Calculated properties

| Formula | Space group | Functional | Result |
|---|---|---|---|
| TiRhSi | No. 189 | DFT-r2SCAN | Bader partial charge averaged over Ti sites 1.47 e; Bader partial charge averaged over Rh sites -1.22 e; Bader partial charge averaged over Si sites -0.25 e |
| TiAgAu2 | No. 123 | DFT-r2SCAN | Bader partial charge averaged over Ti sites 1.45 e; Bader partial charge averaged over Ag sites 0.13 e; Bader partial charge averaged over Au sites -0.79 e |
| Tl2MnF6 | Fm-3m | r²SCAN+U | Bader partial charge averaged over Tl sites 0.92 e; Bader partial charge averaged over Mn sites 2.24 e; Bader partial charge averaged over F sites -0.68 e |
| Mn5Pd6In | P2/m | DFT-r2SCAN | Bader partial charge averaged over Mn sites 0.80 e; Bader partial charge averaged over Pd sites -0.75 e; Bader partial charge averaged over In sites 0.51 e |
| La2Au3As3 | No. 193 | r²SCAN+rVV10 | Bader partial charge averaged over La sites 1.72 e; Bader partial charge averaged over Au sites -0.55 e; Bader partial charge averaged over As sites -0.59 e |
| SrRu3O9 | No. 11 | DFT-r2SCAN | Bader partial charge averaged over Sr sites 1.66 e; Bader partial charge averaged over Ru sites 2.20 e; Bader partial charge averaged over O sites -0.92 e |
| Ba9Ge4O | No. 87 | DFT-r2SCAN | Bader partial charge averaged over Ba sites 1.12 e; Bader partial charge averaged over Ge sites -2.15 e; Bader partial charge averaged over O sites -1.48 e |
| La5Co2Al2 | Pbam | DFT-r2SCAN | Bader partial charge averaged over La sites 0.79 e; Bader partial charge averaged over Co sites -1.54 e; Bader partial charge averaged over Al sites -0.45 e |
| Zr3AgN | No. 63 | DFT-r2SCAN | Bader partial charge averaged over Zr sites 1.27 e; Bader partial charge averaged over Ag sites -1.79 e; Bader partial charge averaged over N sites -2.01 e |
| Ag5BiS5 | No. 12 | DFT-r2SCAN | Bader partial charge averaged over Ag sites 0.47 e; Bader partial charge averaged over Bi sites 1.41 e; Bader partial charge averaged over S sites -0.76 e |
| ScHf2Co2 | No. 127 | DFT-r2SCAN | Bader partial charge averaged over Sc sites 1.25 e; Bader partial charge averaged over Hf sites 1.12 e; Bader partial charge averaged over Co sites -1.74 e |
| C8H9NO4S | P-1 | r²SCAN+rVV10 | Bader partial charge averaged over C sites 0.22 e; Bader partial charge averaged over H sites 0.20 e; Bader partial charge averaged over O sites -1.32 e; Bader partial charge averaged over N sites -1.47 e; Bader partial charge averaged over S sites 3.16 e |
| Na4LaCe3S8 | R-3m | DFT-r2SCAN | Bader partial charge averaged over Na sites 0.87 e; Bader partial charge averaged over La sites 1.91 e; Bader partial charge averaged over Ce sites 1.88 e; Bader partial charge averaged over S sites -1.38 e |
| Ba3AgBiO6 | No. 167 | DFT-r2SCAN | Bader partial charge averaged over Ag sites 0.53 e; Bader partial charge averaged over Ba sites 1.57 e; Bader partial charge averaged over Bi sites 2.47 e; Bader partial charge averaged over O sites -1.28 e |
| Fe5Ni2Pt | No. 139 | DFT-r2SCAN | Bader partial charge averaged over Fe sites 0.39 e; Bader partial charge averaged over Ni sites -0.35 e; Bader partial charge averaged over Pt sites -1.28 e |
| Co2IrSb6 | No. 162 | DFT-r2SCAN | Bader partial charge averaged over Co sites -0.34 e; Bader partial charge averaged over Ir sites -0.90 e; Bader partial charge averaged over Sb sites 0.26 e |
| Rb4NpO5 | No. 79 | r²SCAN+U | Bader partial charge averaged over Rb sites 0.83 e; Bader partial charge averaged over Np sites 2.70 e; Bader partial charge averaged over O sites -1.21 e |
| Sr2Zn2In | No. 65 | DFT-r2SCAN | Bader partial charge averaged over Sr sites 1.30 e; Bader partial charge averaged over Zn sites -0.71 e; Bader partial charge averaged over In sites -1.19 e |
| C10H4I2O3 | No. 2 | r²SCAN+rVV10 | Bader partial charge averaged over C sites 0.26 e; Bader partial charge averaged over H sites 0.12 e; Bader partial charge averaged over O sites -1.19 e; Bader partial charge averaged over I sites 0.23 e |
| SrAg2Zn9 | No. 166 | DFT-r2SCAN | Bader partial charge averaged over Sr sites 1.28 e; Bader partial charge averaged over Ag sites -0.18 e; Bader partial charge averaged over Zn sites -0.10 e |
| Mg4In5Sn2 | P2/m | DFT-r2SCAN | Bader partial charge averaged over Mg sites 1.48 e; Bader partial charge averaged over In sites -0.67 e; Bader partial charge averaged over Sn sites -1.27 e |
| Ti2PtAl | No. 71 | DFT-r2SCAN | Bader partial charge averaged over Ti sites 1.14 e; Bader partial charge averaged over Pt sites -2.78 e; Bader partial charge averaged over Al sites 0.50 e |
| ZnFeSi4O10 | No. 130 | r²SCAN+U | Bader partial charge averaged over Zn sites 1.42 e; Bader partial charge averaged over Fe sites 1.48 e; Bader partial charge averaged over Si sites 3.36 e; Bader partial charge averaged over O sites -1.63 e |
| K3Ac2NpSe6 | No. 12 | r²SCAN+rVV10 | Bader partial charge averaged over K sites 0.80 e; Bader partial charge averaged over Ac sites 1.99 e; Bader partial charge averaged over Np sites 1.82 e; Bader partial charge averaged over Se sites -1.37 e |